Computed values

Within DFT-r2SCAN, ZnGa3ON3 (P3m1) is found to have a unit cell volume of 92.16 Å³ and a number of atoms in the cell of 8.

Li3HF2 (P-3m1) was studied in DFT-PBEsol, where its unit cell volume equals 48.12 Å³ and its number of formula units Z equals 1.

tetragonal ADA (NH6AsO4) was studied in r²SCAN+rVV10, where its unit cell volume (Z = 4) equals 436.8 Å³.

Within BEEF-vdW, Li2Bi2O2SSe (P4mm) is found to have a volume of the conventional unit cell (Z = 1) of 141.7 Å³.

Within r²SCAN+U, TlFeO2 (Ima2) is found to have a conventional cell volume of 259.7 Å³ and a number of atoms in the cell of 16.

Pt2Co5Al7 (P2/m) was studied in DFT-PBEsol, where its cell volume equals 170.4 Å³ and its number of atoms in the cell equals 14.

Within DFT-r2SCAN, MgPd2Cu (Fm-3m) is found to have a volume of the unit cell (Z = 4) of 227.4 Å³.

Li17Zr9N18 (P3m1) was studied in DFT-r2SCAN, where its cell volume V equals 454.1 Å³ and its number of formula units Z equals 1.